{"compound": "TaSi₅C₆", "space_group": "P3m1", "method": "PET-OMAD-S (machine-learned potential)", "min. optical phonon freq. at Γ (imag. as negative) [cm-1]": 58.09}